Simulation summary

| Formula | Space group | Functional | Constant-pressure heat capacity at 300 K from a machine-learning potential [J/(mol K)] |
|---|---|---|---|
| Sc2CSb | P63/mmc | a learned potential, quasi-harmonic to first order, at constant pressure, on a structure that the potential relaxed and DFT didn't | 86.4 |
| In1 Pb2 Yb2 | No. 65 | a learned potential, quasi-harmonic to first order, at constant pressure, on a structure that the potential relaxed and DFT didn't | 129.0 |
| K2 O5 Pb1 Sr2 | No. 12 | a learned potential, quasi-harmonic to first order, at constant pressure, on a structure that the potential relaxed and DFT didn't | 223 |
| MgRuB | Pnma | a learned potential, quasi-harmonic to first order, at constant pressure, on a structure that the potential relaxed and DFT didn't | 62.7 |
| Be4 Fe1 Mn1 | No. 164 | PET-OMat, quasi-harmonic to first order, at constant pressure (on a structure that the potential relaxed and DFT didn't) | 106.2 |
| Al1 Ca2 La1 O5 | No. 99 | PET-OMat, quasi-harmonic to first order, at constant pressure (on a structure that the potential relaxed and DFT didn't) | 188.1 |
| Ce1 Hg2 Mg1 | No. 225 | PET-OMat, quasi-harmonic to first order, at constant pressure (on a structure that the potential relaxed and DFT didn't) | 101.2 |
| Na2 O5 Sn1 Sr2 | No. 5 | a learned potential, quasi-harmonic to first order, at constant pressure, on a structure that the potential relaxed and DFT didn't | 213 |
| Hf1 Ta1 Ti4 | No. 191 | PET-OMAD, quasi-harmonic to first order, at constant pressure (on a structure that the potential relaxed and DFT didn't) | 143.4 |
| KPd5P3 | Cmcm | a learned potential, quasi-harmonic to first order, at constant pressure, on a structure that the potential relaxed and DFT didn't | 214.2 |
| Cu4 K1 P2 | No. 166 | a learned potential, quasi-harmonic to first order, at constant pressure, on a structure that the potential relaxed and DFT didn't | 168.7 |
| Mg2 N5 Nb1 Ti2 | No. 88 | a learned potential, quasi-harmonic to first order, at constant pressure, on a structure that the potential relaxed and DFT didn't | 185 |